compound; symmetry; functional; result; lab value
ZrOSCl6; P21/c; HSE06 hybrid DFT; "calculated minimum direct energy gap 4.45 eV; calculated Eg (with SOC) 4.45 eV"; -
calcium silver bismuth selenide CaAgBiSe3; P21/m; HSE06 hybrid DFT; "calculated minimum direct energy gap 1.77 eV; calculated Eg (with SOC) 0.96 eV; calculated min. direct gap (incl. SOC) 1.05 eV"; -
α-As2Se3; -; GW (G0W0@r2SCAN); "calculated minimum direct energy gap 2.43 eV; Z_VBM 0.75; CBM quasiparticle weight Z 0.78; calculated Eg (with SOC) 2.19 eV; calculated min. direct gap (incl. SOC) 2.40 eV"; "band gap = 1.85 eV; As2Se3 (phase not stated): smallest direct gap = 2.2 eV (single crystal, optical absorption and photoconduction)"
silver zinc gallium sulfide AgZn2GaS4; I-42m; HSE06 hybrid DFT; "calculated minimum direct energy gap 2.72 eV; calculated Eg (with SOC) 2.71 eV"; -